r2SCAN run on CdMg7S6Se2 (P3m1) finished: unit-cell volume = 380.9 Å³, number of atoms in the cell = 16
PBEsol run on Cs2AgSbBr6 double perovskite (Fm-3m) finished: unit-cell volume (Z = 4) = 1360 Å³, volume per atom = 33.99 Å³